Simulation summary

Crystal; Space group; Case; Theory; Result
SrCuSbOSe2; #11; at a temperature of 300 K; r2SCAN; "lattice contribution to the thermal conductivity 1.0 W/mK; isotopically pure lattice thermal conductivity 1.0 W/mK; κ_lat (grain size 100 nm) 0.85 W/mK; thermal diffusivity due to phonons 0.56 mm²/s; CV 1.82 MJ/(m³ K); heat-capacity-weighted anharmonic phonon linewidth as a percentage of frequency 7.1"
La3BeScS7; #173; at a temperature of 600 K; r2SCAN; "lattice thermal conductivity along the a axis 1.0 W/mK; lattice thermal conductivity along the b axis 1.0 W/mK; κL along c 1.7 W/mK"
LiMnVF6; #102; at a temperature of 300 K; r²SCAN+U; "lattice contribution to the thermal conductivity 2.4 W/mK; isotopically pure lattice thermal conductivity 2.4 W/mK; κ_lat (grain size 100 nm) 2.2 W/mK; thermal diffusivity due to phonons 0.81 mm²/s; CV 3.00 MJ/(m³ K); heat-capacity-weighted anharmonic phonon linewidth as a percentage of frequency 6.4"
GaSe2; P-1; at 600 K; r²SCAN+rVV10; "lattice thermal conductivity along the a axis 3.0 W/mK; lattice thermal conductivity along the b axis 0.50 W/mK; κL along c 2.0 W/mK"
NaLiNb2Se4; P-3m1; at 300 K; r2SCAN; "lattice thermal conductivity along the a axis 11 W/mK; lattice thermal conductivity along the b axis 11 W/mK; κL along c 2.0 W/mK"
NiTe6O13; R-3; at 600 K; r²SCAN+U; "lattice contribution to the thermal conductivity 1.2 W/mK; isotopically pure lattice thermal conductivity 1.2 W/mK; κ_lat (grain size 100 nm) 1.1 W/mK; thermal diffusivity due to phonons 0.44 mm²/s; CV 2.72 MJ/(m³ K); heat-capacity-weighted anharmonic phonon linewidth as a percentage of frequency 7.3"
Mg5ZnO6; #12; at a temperature of 300 K; r2SCAN; "lattice thermal conductivity along the a axis 19 W/mK; lattice thermal conductivity along the b axis 18 W/mK; κL along c 18 W/mK"
Ca2V3O8; #12; at a temperature of 300 K; r²SCAN+U; "lattice contribution to the thermal conductivity 5.8 W/mK; isotopically pure lattice thermal conductivity 5.8 W/mK; κ_lat (grain size 100 nm) 4.1 W/mK; thermal diffusivity due to phonons 2.2 mm²/s; CV 2.59 MJ/(m³ K); heat-capacity-weighted anharmonic phonon linewidth as a percentage of frequency 3.5"